Simulation summary

Calculations on cubic SiBr₄ (#215) with rev-vdW-DF2 yield a cell volume V of 176.5 Å³ and a number of formula units Z of 1. Calculations on layered perovskite Nb₂Sr₂O₇ (#36) with r2SCAN+D3 yield a volume of the unit cell (44 atoms) of 602.8 Å³. With rev-vdW-DF2, we obtain for blue gold (In₂Au) a conventional cell volume of 292.0 Å³ and a number of formula units Z of 4. Calculations on Mg2HgIn (I4/mmm) with r²SCAN yield a cell volume V (8 atoms) of 172.9 Å³. With r²SCAN, we obtain for cubic Co₄MoZr (#216) a unit cell volume of 301.0 Å³, a number of atoms in the cell of 24 and a volume per atom of 12.54 Å³. With r²SCAN, we obtain for monoclinic Ni₆CoZr₂ (#12) a unit-cell volume of 228.8 Å³ and a number of atoms in the cell of 18. With r²SCAN, we obtain for rhombohedral MgSr₅ (#155) a cell volume (hexagonal axes, 18 atoms) of 897.0 Å³. Calculations on tetragonal Zn₂Rh₂CaB (#123) with PET-OMat-S (machine-learned potential) yield a unit cell volume (6 atoms) of 97.32 Å³. With r²SCAN, we obtain for orthorhombic ordered Hf₀.₅Ti₀.₅Nb₃ (#65) a unit cell volume (16 atoms) of 292.8 Å³. With GGA-PBEsol, we obtain for LiHfCu4 (F-43m) a volume of the unit cell (24 atoms) of 321.1 Å³. With r²SCAN, we obtain for tetragonal Ga₄Zn₂Ca (#139) a cell volume (14 atoms) of 257.3 Å³ and a volume per atom of 18.38 Å³. Calculations on tetragonal GaAg₂EuGe (#107) with HSE yield a unit cell volume of 215.6 Å³ and a number of formula units Z of 2. With WC, we obtain for monoclinic Al₂GaInO₆ (#8) a volume of the conventional unit cell of 208.3 Å³, a number of atoms in the cell of 20 and a volume per atom of 10.42 Å³. Calculations on monoclinic BiLaOS₂ with r2SCAN+rVV10 yield a unit-cell volume of 228.7 Å³, a number of formula units Z of 2 and a volume per atom of 22.87 Å³. With r²SCAN, we obtain for Cr12CoRu3 (Fm-3) a unit cell volume (Z = 4) of 754.1 Å³. Calculations on orthorhombic O (#63) with rVV10 yield a unit cell volume of 93.94 Å³ and a number of atoms in the cell of 8. With r²SCAN, we obtain for tetragonal Sn₄ZnRu₅ (#123) a unit cell volume of 158.3 Å³ and a number of atoms in the cell of 10. With LDA, we obtain for trigonal PdKCsC₂ (#156) a unit cell volume of 124.6 Å³ and a number of formula units Z of 1. Calculations on tetragonal FeZrBC (#99) with GGA-PBEsol yield a unit cell volume (8 atoms) of 84.48 Å³. With GGA-PBEsol, we obtain for trigonal Sn₂MgS₃ (#164) a volume of the unit cell of 131.0 Å³ and a number of formula units Z of 1. With r²SCAN, we obtain for cubic InVF₃ (#221) a unit cell volume (5 atoms) of 72.97 Å³. Calculations on orthorhombic TiZrBa₂O₆ (#25) with SevenNet-0+D3(BJ) (machine-learned potential) yield a volume of the conventional unit cell of 140.0 Å³ and a number of atoms in the cell of 10. Calculations on tetragonal CuMgSrSi₂ (#119) with HISS+SOC yield a conventional cell volume (10 atoms) of 198.0 Å³. With TM, we obtain for BaSrSb2O4Cl2 (Amm2) a unit cell volume of 390.3 Å³ and a number of formula units Z of 2.